{"formula": "ZrPtCoAl", "sg": "F-43m, #216", "xc": "PET-OMat-S (machine-learned potential)", "remark": "not the ground state", "conventional cell volume (16 atoms) [Å³]": 253.1}
{"formula": "palladium disulfide", "sg": "Pnnm, #58", "xc": "r²SCAN", "unit cell volume [Å³]": 106.6, "number of formula units Z": 2, "volume per atom [Å³]": 17.76}
{"formula": "Pb4HfTiSn2O12", "sg": "I4mm, #107", "xc": "PBEsol", "unit-cell volume [Å³]": 537.4, "number of atoms in the cell": 40}
{"formula": "NiAs-type niobium monosulfide", "xc": "optB88-vdW", "unit cell volume (4 atoms) [Å³]": 63.07, "volume per atom [Å³]": 15.77}
{"formula": "Pd3Au2Hg2Cd4", "sg": "I4/mmm", "xc": "r²SCAN", "unit cell volume (22 atoms) [Å³]": 403.3}
{"formula": "KHg(NO3)Br2", "sg": "P6_3/mmc, #194", "xc": "r²SCAN+rVV10", "unit cell volume (Z = 2) [Å³]": 364.8}
{"formula": "HfTiSe4", "sg": "P-3m1, #164", "xc": "PBE+D3(BJ)", "unit cell volume [Å³]": 134.1, "number of formula units Z": 1, "volume per atom [Å³]": 22.35}
{"formula": "BaLa3Pr2Ni6", "sg": "P2_1/m, #11", "xc": "r²SCAN", "volume of the unit cell (24 atoms) [Å³]": 573.6}
{"formula": "Sc3RuIn3Sn2", "sg": "P-62m, #189", "xc": "r²SCAN", "conventional cell volume (9 atoms) [Å³]": 199.6}
{"formula": "KFe2As2", "sg": "I4/mmm, #139", "xc": "SevenNet-0 (machine-learned potential)", "volume of the unit cell [Å³]": 199.4, "number of atoms in the cell": 10}
{"formula": "Cd3PI2Cl", "sg": "Pm, #6", "xc": "r²SCAN+rVV10", "conventional cell volume [Å³]": 221.5, "number of formula units Z": 1, "volume per atom [Å³]": 31.65}
{"formula": "La2GaFeO6", "sg": "R-3, #148", "xc": "SevenNet-l3i5 (machine-learned potential)", "remark": "not the ground state", "unit cell volume (hexagonal axes, 30 atoms) [Å³]": 369.1}
{"formula": "CoCu6", "sg": "Fmmm, #69", "xc": "r²SCAN", "cell volume V (Z = 4) [Å³]": 320.0, "volume per atom [Å³]": 11.43}
{"formula": "r-TiAl2", "xc": "r²SCAN", "volume of the unit cell [Å³]": 376.6, "number of formula units Z": 8}
{"formula": "Rh4CuAl3", "sg": "Pmmm, #47", "xc": "PBEsol", "cell volume V [Å³]": 103.7, "number of atoms in the cell": 8, "volume per atom [Å³]": 12.96}
{"formula": "Hf6NiGe2", "sg": "P-62m", "xc": "r²SCAN", "unit cell volume [Å³]": 170.4, "number of formula units Z": 1, "volume per atom [Å³]": 18.93}